Sr3Ga2As4 (strontium gallium arsenide) [C2/c], (100)-plane biaxial strain: +1.6% by r2SCAN => orientationally averaged effective hole mass (harmonic average) 0.271 m_0, E_strained − E_unstrained 3.814 meV per atom, mean in-plane stress σ∥ (positive = tensile) 1.426 GPa
C8H10N4O2 [P21/c] by r²SCAN+rVV10 => valence-band hole effective mass at an angle of 4° to a 3.2 m_0, m*h,b 3.3 m_0, hole effective mass at 4° from the normal to the ab plane 32 m_0
TiNbSbO6 [P-1] by r2SCAN => electronic dielectric constant 5.88, ionic contribution to the dielectric constant 39.9, index of refraction (n) 2.42, birefringence magnitude 0.157, sub-bandgap reflectance 0.173, electronic dipole polarizability 16.4 Å³ per formula unit
CaP2 [P21/c] by HSE06 + SOC => intrinsic Seebeck coefficient at 900 K 20 uV/K
Cu2MnHfS4 (copper manganese hafnium sulfide) [I-42m] by r2SCAN => VB1–VB2 splitting in the spin channel of the VBM 0.00 eV
TiSbS2 [R-3m] by r2SCAN => ρλ along the worst axis 17.5 ×10⁻¹⁶ Ω m²
CsCuAlF6 (cesium copper aluminum fluoride) [Pnma] by r2SCAN => shortest Al–F bond length 1.79 angstrom, shortest Cu–F bond length 1.89 angstrom, shortest Cs–F bond length 3.05 angstrom
Tl2Pb2IrO6 [P-1] by r2SCAN => E_f -0.92 eV atom⁻¹
Bi6HfO8(PO4)2 [C2] by r2SCAN (remark: signs depend on the cell's orientation) => ionic part of the EO coefficient r43 3.53 pm/V, ionic part of the EO coefficient r32 2.76 pm/V, ionic part of the EO coefficient r61 1.73 pm/V, ionic part of the EO coefficient r22 1.20 pm/V, ionic part of the EO coefficient r52 -0.59 pm/V, ionic part of the EO coefficient r41 0.39 pm/V
Ba3CoON2 [P4/mmm] by r2SCAN => average QTAIM atomic volume of Ba 25.9 Å^3, average QTAIM atomic volume of Co 20.2 Å^3, average QTAIM atomic volume of O 18.3 Å^3, average QTAIM atomic volume of N 18.1 Å^3
c-indium oxide, Sn_In–C_O center by PBE0 => metastable (2+/+) CTL above the VBM 2.72 eV, metastable (+/0) CTL above the VBM 2.69 eV
BaSrZr2O6 (barium strontium zirconium oxide) [R3] by LDA => theoretical band gap 4.49 eV
Ba6S5F [C2/m] by r²SCAN+rVV10 => elastic stiffness constant C44 32.5 GPa, elastic stiffness constant C55 33.3 GPa, elastic stiffness constant C66 23.8 GPa, elastic stiffness constant C15 -12.4 GPa, elastic stiffness constant C25 11.1 GPa, elastic stiffness constant C35 -0.2 GPa
Nb2SeBr3 [C2/m] by HSE06 => theoretical band gap 0.00 eV
UNi2As2 (uranium nickel arsenide) [P4/nmm] by r2SCAN => ⟨q_Bader⟩(U) 1.61 e, ⟨q_Bader⟩(Ni) -0.18 e, ⟨q_Bader⟩(As) -0.63 e
CaMn(HAsO4)2·2H2O [P-1] by r²SCAN+U+rVV10 => E_f -1.62 eV atom⁻¹
EuHfO3 (europium hafnium oxide) [Imma] by r2SCAN => formation energy relative to the convex hull 6 meV per atom, cohesive energy (E_coh) 7.02 eV atom⁻¹, mass density 9.27 g/cm³, E_form (SOC) -3.607 eV atom⁻¹
LaCo2Zn2 intermetallic [C2/m] by r2SCAN => D(EF) 0.51 per eV per atom
Tb(SH)S [P2_1/m] by r2SCAN => E_f -1.57 eV atom⁻¹
TeSe4 [Cc] by r²SCAN+rVV10 => hydrostatic pressure coefficient of the energy gap -80.5 meV/GPa, theoretical slope of Eg versus the natural logarithm of volume 0.82 eV, theoretical logarithmic volume derivative of the minimum direct bandgap 0.02 eV, bulk modulus 10.1 GPa
Ru2Si (ruthenium silicide) [Fm-3m], under 8 GPa pressure by HSE06 => lowest Γ-point phonon frequency excluding acoustic modes (imaginary reported as negative) 175.7 cm-1
Sc2Pt2In intermetallic [P4/mbm] by r2SCAN (remark: metallic, and in good metals electrons carry most of the heat) => B/G ratio 2.86, speed of sound (longitudinal) 4.22 km/s, sound velocity vT (shear mode) 2.06 km/s, Debye velocity 2.31 km/s, θD 258 K, minimum lattice thermal conductivity κ_min 0.65 W/(m K)
K2BaYF8 (potassium barium yttrium fluoride) [I-4m2] by HSE06 => max. abs. magnetic moment per F atom (within atomic spheres) 0.13 μ_B
Fe5RuAl6 intermetallic [P2/m] by r2SCAN => elastic stiffness constant C11 289 GPa, elastic stiffness constant C12 110 GPa, elastic stiffness constant C13 50.6 GPa, elastic stiffness constant C22 243 GPa, elastic stiffness constant C23 93.2 GPa, elastic stiffness constant C33 273 GPa